Bi3AlO6 (110) surface in Cmc21
functional: band alignment in G0W0 (on r2SCAN's bands)
remark: the crystal distorts in a learned potential
G0W0 ionization potential of the most stable surface: 6.53 eV
E_vac − E_CBM (G_0W_0): 2.74 eV

BaP2N4 in P6322, (10-12) surface
functional: band alignment in G0W0 (on r2SCAN's bands)
remark: about 0.3 eV less on a face of like energy; a learned potential puts a cut that couldn't be used 0.35 J/m² lower
G0W0 ionization potential of the most stable surface: 6.22 eV
E_vac − E_CBM (G_0W_0): 1.58 eV